At the DFT (r2SCAN) level, a sheet of MgSnSi2O6 shows a lattice constant a of 4.760 Å and a height between the outermost atoms of 3.591 Å.